crystal  symmetry  case  functional  remark  result
AgMnTe3  R-3  -  r2SCAN with spin–orbit coupling  -  spin magnetisation 0.24 T
2H-BaNiO3  P63/mmc  -  PBEsol+DMFT  -  maximum long-time d-shell magnetic moment in the paramagnetic phase 0.017 μB; largest instantaneous d-shell moment m_inst 1.177 μB
Zn4GaGe  Pmmm  -  r2SCAN  -  calculated electronic band gap 0.0 eV
Lu2BiAsO8  C2  on the lattice of Lu2BiSbO8  HISS  -  calculated electronic band gap 3.7 eV
NaHoS2  R-3m  electrons  r2SCAN with spin–orbit coupling  -  highest power factor normalised by the relaxation time at 300 K 13 ×10¹⁰ W/(m K² s); highest power factor normalised by the relaxation time at 600 K 34 ×10¹⁰ W/(m K² s); highest power factor normalised by the relaxation time at 900 K 63 ×10¹⁰ W/(m K² s)
BaNiP2O7  P-1  -  r2SCAN+U  -  shear modulus G 36.2 GPa; elastic modulus (E) 91.1 GPa; Poisson's ratio 0.26; ρ_calc 4.30 g/cm3; bulk modulus (K) 55.4 GPa; Ranganathan–Ostoja-Starzewski anisotropy index 1.1
Eu2Pd2In  C2/c  -  r2SCAN  metallic, and in good metals electrons carry most of the heat  K/μ 2.70; longitudinal elastic wave velocity (vl) 3.28 km/s; S-wave velocity VS 1.63 km/s; average speed of sound 1.83 km/s; Debye temperature TD 189 K; minimum lattice thermal conductivity 0.44 W/mK
Ta3MoN4  P-6m2  -  HISS+SOC  -  cell volume per atom 10 Å³ per atom
film of Ag4SiO4 (111) on SrMg2N2 (10-11)  -  -  r2SCAN+rVV10 with HSE06 band edges  -  VBO (Ag4SiO4 relative to SrMg2N2) -0.43 eV; CBO (Ag4SiO4 relative to SrMg2N2) -1.58 eV
Ba2ScBiO6  Fm-3m  -  RS-DDH  -  calculated electronic band gap 3.9 eV
C6H16N2O10Te2V2  P-1  -  r2SCAN+rVV10  -  elastic constant C45 2.7 GPa; elastic constant C46 1.7 GPa; elastic constant C56 -4.7 GPa
alpha-HgI2  P42/nmc  holes in the valence band  r2SCAN with spin–orbit coupling  -  S (600 K, doping 1e+18 cm⁻³) 561 μV/K; S (600 K, doping 1e+19 cm⁻³) 366 μV/K; S (600 K, doping 1e+20 cm⁻³) 198 μV/K; S (600 K, doping 1e+21 cm⁻³) 96 μV/K
Co2Ga2Ge  P-3m1  (02-21) slab, spin polarization neglected  r2SCAN+rVV10  -  E_surf 1.8 J m-2
Ta6Cr5Fe  Immm  -  r2SCAN  -  cell volume per atom 15 Å³ per atom
Ru4AuAl5  P4/mmm  -  r2SCAN  -  shear modulus G 103 GPa; elastic modulus (E) 265 GPa; Poisson's ratio 0.28; ρ_calc 8.90 g/cm3; bulk modulus (K) 201 GPa; Ranganathan–Ostoja-Starzewski anisotropy index 0.10
Sc2TaBC  C2  -  rev-vdW-DF2  -  calculated electronic band gap 0.0 eV
Mg5VO6  C2/m  -  r2SCAN+U  -  cell volume per atom 9 Å³ per atom
SrThAsP  R3m  -  a fit to the RPA's screening (on r2SCAN's bands)  -  screening parameter μ 1.24 Å⁻¹
film of CuScO2 (11-20) on BaSb2O6 (10-12)  -  -  r2SCAN+rVV10 with HSE06 band edges  -  VBO (CuScO2 relative to BaSb2O6) 3.20 eV; CBO (CuScO2 relative to BaSb2O6) 1.99 eV
MnV2O4  Fd-3m  -  r2SCAN+U  in the listed cell's axes, as a mean over any domains of the calculated I4_1/a structure  single-crystal elastic constant C11 233 GPa; single-crystal elastic constant C12 148 GPa; single-crystal elastic constant C13 148 GPa; single-crystal elastic constant C33 233 GPa; single-crystal elastic constant C44 74.7 GPa; single-crystal elastic constant C66 74.7 GPa
CaPdF5  C2/c  -  r2SCAN  -  cell volume per atom 15 Å³ per atom
C4H21NO6  P21/m  -  r2SCAN+rVV10  -  splitting of the top two valence bands 0.00 eV
C6H6N4O3Pb  P-1  -  r2SCAN+rVV10  -  E_hull 235 meV/atom; E_coh per atom 4.87 eV/atom; ρ_calc 3.16 g/cm3; formation energy per atom including spin-orbit coupling -0.294 eV/atom
BaMg(SeO4)2  R-3  -  r2SCAN  -  high-frequency dielectric constant 2.91; lattice contribution to the permittivity ε_latt 5.30; refraction index 1.71; birefringence 0.048; sub-bandgap reflectance 0.068; electronic polarizability 15.3 Å³ per formula unit
Ti2WPd  P4/mmm  -  HSE06  -  calculated electronic band gap 0.0 eV
CaEu2MoO6  P21/c  -  r2SCAN  -  Ca-3d N(EF) per eV per Ca atom 0.028; Eu-5d N(EF) per eV per Eu atom 0.026; Eu-4f N(EF) per eV per Eu atom 1.64; Mo-4d N(EF) per eV per Mo atom 0.39; O-2p N(EF) per eV per O atom 0.038
ZnCd2STe2  P3m1  -  LDA  -  lowest zone-center optical phonon frequency (negative if imaginary) 25.22 cm^-1
MgIr4Zn2Sn  P4/mmm  -  r2SCAN  -  closest Ir–Zn contact distance 2.66 Å; closest Mg–Ir contact distance 2.66 Å; closest Ir–Sn contact distance 2.67 Å
MgInVO4  P4122  T/K = 300  r2SCAN+U  -  100 × F_cubic/F_harmonic at classical thermal displacements 17; four-phonon percentage of the total scattering rate of heat-carrying phonons 3; tunnelling contribution as a percentage of thermal conductivity 3
CrNi9Zn2  P4/mmm  -  r2SCAN  -  magnetization 0.086 T; DOS spin polarization at EF -67 %
TlScSe2  R-3m  carriers: electrons  a thermal average over PBEsol's bands (fitted to HSE06's, with spin-orbit coupling)  -  m*_cond (electrons, HSE06 bands) 0.883 mₑ
SrMoNiP2  I-4m2  -  r2SCAN  -  closest Mo–P contact distance 2.33 Å; closest Ni–P contact distance 2.33 Å; closest Sr–P contact distance 3.28 Å